Computed values

* Bi2CuS3F in P21/m, no. 11: PBEsol shortest distance from S to its first shell of neighbours 2.326 Å, longest distance from S to its first shell of neighbours 2.855 Å